formula	symmetry	system	method	remark	result	lab value
Ti2CAs	P6_3/mmc, No. 194	-	r²SCAN	-	ρλ product along the least favorable axis 14.9 ×10⁻¹⁶ Ω m²	-
MoTeSe	R3m, No. 160	-	HSE06	-	calculated smallest direct band-gap energy E_g,dir 1.70 eV; bandgap calculated with spin–orbit coupling (SOC) 1.14 eV; calculated direct gap E_g,dir with spin-orbit coupling included 1.51 eV	-
ZnTiB2O6	P2_1/c, No. 14	titanium-on-zinc antisite defect (Ti_Zn)	r2SCAN with HSE06 band edges	further charges may be stable	transition level ε(2+/+) measured from the VBM 3.03 eV; transition level ε(2+/+) measured down from the CBM 1.35 eV; transition level ε(+/0) measured from the VBM 3.69 eV; transition level ε(+/0) measured down from the CBM 0.70 eV	-
Y4Si3	I-43d, No. 220	spin-restricted	r²SCAN	-	ΔE_f -0.83 eV per atom	-
B2 PdCu	Pm-3m	(111) surface, ending in Pd over Cu	r²SCAN	-	work function 4.63 eV	-
sodium dititanate (Na2Ti2O5)	C2/m, No. 12	-	HSE06	-	ΔE_f -2.73 eV per atom	Na2Ti2O5 (phase not stated): formation enthalpy = -2539.7 kJ/mol, or -2.9247 eV/atom (298 K)
PbNi5	R32, No. 155	-	MACE-MPA-0 (machine-learned potential)	-	ΔE_f 0.18 eV per atom	-
Ti2CuAl3	P63/mmc	+2.4% shear strain between [11-20] and [0001]	HSE06	-	calculated E_g 0.00 eV	-
Ni5CrP6O24	R3, No. 146	-	r2SCAN+U shifted to the HSE06 gap	-	long-wavelength limit of the optical refractive index n_∞ 3.22; ε_∞ 10.4; real part of the complex refractive index at 589 nm 0.97; long-wavelength birefringence 0.288; birefringence Δn at 589 nm 0.014; direct absorption onset at α = 1 μm⁻¹ 0.64 eV	-
PdNi3Si4	P2_1/m, No. 11	dilute solid solution of phosphorus	r²SCAN	it replaces Si; with a chemical potential of -0.1 eV for the replaced atom	solution enthalpy referenced to the pure solute element 0.07 eV	-
Cu2CrTe4	I-42m	-	r2SCAN+rVV10	-	rigidity modulus 12.2 GPa; Young's modulus (Y) 31.8 GPa; lateral contraction ratio ν 0.30; density ρ 6.21 g/cm3; K 26.2 GPa; universal anisotropy index (5G_V/G_R + K_V/K_R − 6) 0.44	-
In3GaP2Sb2	Cm	at 1 GPa	HSE06	-	calculated min. direct gap 0.414 eV	-